Within Boltzmann equation in the hybrid HSE06, wurtzite AlN (temperature: 300) is found to have a mean lattice thermal conductivity at 300 K by the Boltzmann equation in HSE06 of 333.31 W/(m K), a lattice thermal conductivity in its worst direction at 300 K by the Boltzmann equation in HSE06 of 312.17 W/(m K), a ratio of the best direction's lattice thermal conductivity to the worst's at 300 K by the Boltzmann equation in HSE06 of 1.10, a mean width of the phonons, as a share of their frequency, at 300 K by the Boltzmann equation in HSE06 of 0.19 % and a share of the lattice thermal conductivity that is tunnelling between modes at 300 K by the Boltzmann equation in HSE06 of 0.03 %. As measured, it has a thermal conductivity of 260 W/(m K) (substrate ceramic).
Within rVV10, orthorhombic SbF3 [#40] (at 1.5 GPa) (remark: doubtful: it relaxed to a cell whose proportions differ from the given one's by over 8%) is found to have a lowest optical phonon at the zone centre (negative if imaginary) of 60.42 cm⁻¹.
Within DFT-HSE06, p-type carriers in cubic TbCu4In [#216] is found to have a Seebeck coefficient at 300 K (doping 1e+18 per cm³) of 11 μV/K, a Seebeck coefficient at 300 K (doping 1e+19 per cm³) of 19 μV/K, a Seebeck coefficient at 300 K (doping 1e+20 per cm³) of 73 μV/K and a Seebeck coefficient at 300 K (doping 1e+21 per cm³) of 80 μV/K.
Within r2SCAN+rVV10, LuCl3 [R-3] is found to have a mean electron mass of 1.90 electron masses.
tetragonal K3NpO2F5 [#88] was studied in r2SCAN shifted to the HSE06 gap, where its refractive index at 589 nm (across c) equals 1.57 and its refractive index at 589 nm (along c) equals 1.51.
Within r2SCAN+rVV10, monoclinic Na2LaPaSe4 [#10] is found to have a net moment of 0.00 μB per atom.
monoclinic ordered In0.5Ga0.5SeI [#8] (+1.5% biaxial strain in the (010) plane, other dimensions held) was studied in HSE06+D3(BJ) (remark: without LO-TO splitting), where its top optical phonon equals 268 cm⁻¹.
Within DFT-r2SCAN, orthorhombic LaGa2Al [#40] is found to have a permittivity at 633 nm (ε1) of -11 and a permittivity at 633 nm (ε2) of 29.